Calculated properties

DFT-HSE06 gives a neutral O vacancy (V_O) in Ba3In2(PO4)4 (P2_1/c, No. 14) (at the O-rich extreme) a defect formation energy of 4.57 eV.

DFT-r2SCAN predicts that a pair made of Hf-site Y and Hf-site Ga (Y_Hf–Ga_Hf) in HZO (Pc, No. 7) (ordered arrangement of the alloy atoms) (remark: some electrons of Ga_Hf–Y_Hf(-4) may be the host's own; the host may rearrange around Ga_Hf–Y_Hf(-4)) has a metastable transition level above valence band (-3/-4) of 4.56 eV.

DFT-HSE06 predicts that indium manganite (P6_3/mmc, No. 194) has a calculated least direct gap of 2.25 eV.

DFT-r2SCAN predicts that LaCuTeS (P2_1/c, No. 14) has a nearest neighbours (Cu–S) of 2.30 Å, a nearest neighbours (Cu–Te) of 2.64 Å and a nearest neighbours (La–S) of 2.88 Å.

DFT-r2SCAN gives barium calcium molybdenum oxide (Ba2CaMoO6) (C2/m, No. 12) a field gradient Vzz (Ba) of -2.07 ×10²¹ V/m², a field gradient's asymmetry (Ba) of 0.68, a quadrupole coupling size (Ba) of 11.8 MHz, a highest NQR line (Ba) of 6.35 MHz, a field gradient Vzz (Ca) of 0.25 ×10²¹ V/m² and a field gradient's asymmetry (Ca) of 0.91.

r²SCAN + SOC predicts that yttrium magnesium manganese carbide (Y2MgMnC) (P4/mmm, No. 123) has a magnetic anisotropy constant of -0.17 MJ/m³.

DFT-r2SCAN predicts that Nb2WMo6 intermetallic (C2/m, No. 12) has a width of hyperbolic range of 0.00 eV and a mean interband ε2 from 800 to 2500 nm of 31.

DFT-r2SCAN gives calcium rhodium tin silicide (CaRh3SnSi) (P-6m2, No. 187) an interband ε2 (0.5 eV) of 79, an interband ε2 (0.75 eV) of 24, an interband ε2 (1 eV) of 26, an interband ε2 (1.25 eV) of 25, an interband ε2 (1.5 eV) of 22 and an interband ε2 (2 eV) of 18.

r²SCAN+rVV10 with HSE06 band edges gives a Bi4Se3(0001) (R-3m) contact to SiSe2(100) (Ibam) (remark: this method failed a lab check: a barrier's change between two metals on one substrate) an electron barrier of 0.795 eV and a hole barrier of 1.86 eV.

DFT-r2SCAN gives TbAsSe (Pnma) (at 300 K) a median speed (heat carriers along the worst direction) of 1.6 km/s and a median lifetime (heat carriers along the worst direction) of 12 ps.

r²SCAN+rVV10 gives Cs2RbSn2Br7 (I4/mmm) an energy above hull of 34 meV/atom, a cohesive energy of 3.07 eV/atom, a density of 3.95 g/cm³ and a formation energy with spin-orbit coupling of -1.426 eV/atom.

DFT-r2SCAN predicts that La5NiGa2 intermetallic (Pbam, No. 55) has an electrons per atom (filled shells, Ga 4s) of 1.2, a band centre from the Fermi level (filled shells, Ga 4s) of -5.65 eV, an electrons per atom (filled shells, Ga 4p) of 2.2 and a band centre from the Fermi level (filled shells, Ga 4p) of -1.05 eV.